Calculated properties

formula & space group & theory & strong optical absorption onset E$_{onset}$ at 10 μm⁻¹ [eV] & R(589 nm) [%] & 589 nm refractive index & 589 nm extinction coefficient & 193 nm refractive index & 193 nm extinction coefficient \\
\hline
orthorhombic Bi$_{2}$TeO$_{6}$ & Cmce & DFT-PBEsol & 2.599 & 22.80 & 2.826 & 0.059 & 2.569 & 1.415 \\